Calculated properties

RuFeCo$_4$ (Pmmm, #47); SevenNet-0 (machine-learned potential); heat of formation: 0.09 eV atom⁻¹
Rb$_3$VCl$_6$ (C2/c, #15); r²SCAN+U+rVV10; distance to the convex hull: 0.0 meV/atom; volumetric mass density: 3.04 g/cm³
ScTi4S8 (R-3m); r²SCAN; real part of the relative permittivity at 633 nm: 7.2; ε$_2$ at 633 nm: 12
antiferroelectric orthorhombic NaNbO$_3$ (Pbcm, #57), at the r2SCAN geometry; LC-ωPBE; calculated bandgap: 9.25 eV [lab value: band gap 3.48 eV]
NaGaCl$_4$ (P2$_1$2$_1$2$_1$, #19); r²SCAN+rVV10; root-mean-square displacement of sodium atoms along a at 298 K: 0.199 angstrom; Na rms displacement from equilibrium along b, ⟨u_b²⟩^(1/2), at 298 K: 0.201 angstrom; rms vibrational amplitude of sodium in the c direction at 298 K: 0.227 angstrom; root-mean-square displacement of gallium atoms along a at 298 K: 0.136 angstrom; Ga rms displacement from equilibrium along b, ⟨u_b²⟩^(1/2), at 298 K: 0.149 angstrom; rms vibrational amplitude of gallium in the c direction at 298 K: 0.149 angstrom
Ba$_8$RhPt$_2$Au (P2/m, #10); r²SCAN; Ba-5d N(E$_F$) per eV per Ba atom: 0.33; Rh-4d N(E$_F$) per eV per Rh atom: 0.087; Pt-5d N(E$_F$) per eV per Pt atom: 0.035; Au-5d N(E$_F$) per eV per Au atom: 0.010
C$_4$H$_{32}$N$_2$O$_{20}$P$_4$Zn (P$\bar{1}$, #2); HSE; calculated bandgap: 7.20 eV
NpNi$_2$Ge$_2$ (P4/mmm, #123); GGA-PBEsol; magnetic moment per atom: 0.01 μB/atom
Mg$_2$CrWO$_6$ (P1, #1); r²SCAN+U; largest local moment: 2.45 Bohr magnetons; magnetic polarization J: 0.00 T; ferromagnetic stabilization energy relative to the lowest competing magnetic order: -17 meV per magnetic atom
Ba$_2$BiTeO$_6$ (Fm$\bar{3}$m, #225); r²SCAN; interband part of Im ε(ω) at a photon energy of 0.5 eV: 0.00; interband part of Im ε(ω) at a photon energy of 0.75 eV: 0.00; interband part of Im ε(ω) at a photon energy of 1 eV: 0.00; interband part of Im ε(ω) at a photon energy of 1.25 eV: 0.00; interband part of Im ε(ω) at a photon energy of 1.5 eV: 0.00; interband part of Im ε(ω) at a photon energy of 2 eV: 0.62
Ru$_3$IrGa$_4$ (R$\bar{3}$m, #166); r²SCAN; heat of formation: -0.40 eV atom⁻¹
LaInTeSe (Pm, #6); GGA-PBEsol (remark: doubtful: the gap is so narrow that the bands may be crossed or inverted); calculated bandgap: 0.06 eV
CsK$_2$ (0001) (P6$_3$/mmc, #194), terminated by Cs over 3 K; r²SCAN; electron work function: 1.83 eV
hafnon (HfSiO$_4$), Ta incorporated on the Si sublattice ($\mathrm{Ta_{Si}}$), growth conditions most conducive to defect formation; r²SCAN with HSE06 band edges (remark: further charges may be stable); formation energy at the VBM for charge state +1: -2.02 eV; formation energy at the VBM for charge state 0: 3.17 eV; formation energy at the VBM for charge state -1: 9.46 eV; formation energy at the VBM for charge state -2: 15.66 eV; formation energy at the VBM for charge state -3: 22.41 eV
MgCdTe2 (R3m), Pm on Cd's site, in the growth that favours it most; r²SCAN+rVV10 with HSE06 band edges (remark: further charges may be stable); formation energy with the Fermi level at midgap: 1.22 eV
GdTiO3 (Pnma); r²SCAN; calculated bandgap: 0.07 eV
Bi$_2$Te$_3$ (P$\bar{3}$m1, #164); r²SCAN with spin–orbit coupling (remark: The undoped crystal's own electrons and holes change the coefficient by 10 μV/K or more up to 10¹⁹ per cm³ at 300 K, up to 10²⁰ at 600 K and up to 10²⁰ at 900 K, and the second set's often at heavier doping and lower temperature too. Those values, of which some even have their sign reversed, hang on the gap, and on giving electrons and holes the same relaxation time. r2SCAN usually makes a gap too narrow. HSE06 gives these bands a gap of 0.11 eV); undoped thermopower at 300 K with ∇T along a: -108 uV/K; undoped thermopower at 600 K with ∇T along a: -72 uV/K; undoped thermopower at 900 K with ∇T along a: -53 uV/K; Seebeck coefficient S$_c$ of the undoped material at 300 K: 390 uV/K; Seebeck coefficient S$_c$ of the undoped material at 600 K: 294 uV/K; Seebeck coefficient S$_c$ of the undoped material at 900 K: 256 uV/K
CsRb$_3$TlBr$_5$ (P1, #1); MACE-MPA-0 (machine-learned potential); shear sound speed (polycrystalline): 1.273 km/s; Debye temperature from elastic constants: 120.0 K
BaAl$_4$S$_7$ (010) (Pmn2$_1$, #31), terminated by Ba (out of BaS$_3$) over 3 S (out of BaS$_3$) and 2 Al; r²SCAN; surface formation energy: 0.72 J/m2
Ba$_2$Ga$_4$Al (P2$_1$/m, #11); r²SCAN; Ba 5p orbital occupancy per atom: 5.9; mean energy of the filled barium 5p states measured from the Fermi level: -13.68 eV; Ga 4s orbital occupancy per atom: 1.2; mean energy of the filled gallium 4s states measured from the Fermi level: -6.07 eV; Ga 4p orbital occupancy per atom: 2.4; mean energy of the filled gallium 4p states measured from the Fermi level: -2.53 eV
BiGaO3 (Pmc21); r²SCAN; EFG V$_{zz}$ (Bi): -34.9 ×10²¹ V/m²; EFG asymmetry parameter η at the Bi site: 0.40; unsigned quadrupole coupling constant (QCC) of Bi: 356 MHz; highest NQR transition frequency for Bi: 58.5 MHz; EFG V$_{zz}$ (Ga): 3.25 ×10²¹ V/m²; EFG asymmetry parameter η at the Ga site: 0.29
LaIrGe$_3$ (I4mm, #107); r²SCAN with spin–orbit coupling (remark: The undoped crystal's own electrons and holes change the coefficient by 10 μV/K or more up to 10²¹ per cm³ at 300 K, up to 10²¹ at 600 K and up to 10²¹ at 900 K, and the second set's often at heavier doping and lower temperature too. Those values hang on the overlap, and on giving electrons and holes the same relaxation time. HSE06 gives these bands no gap); intrinsic S at 300 K: 2 uV/K; intrinsic S at 600 K: 4 uV/K; intrinsic S at 900 K: 4 uV/K
Ni$_2$VGa (I4/mmm, #139); r²SCAN; ⟨ε$_2$^inter⟩ (800–2500 nm): 36
YZn2Al (Amm2); r²SCAN; volumetric mass density: 5.545 g/cm³; mean NN distance: 2.694 angstrom; cell length a: 6.614 angstrom; length of lattice vector b: 4.400 angstrom; lattice parameter c: 10.15 angstrom; mean distance between the aluminum site and the 5 closest atoms: 2.651 angstrom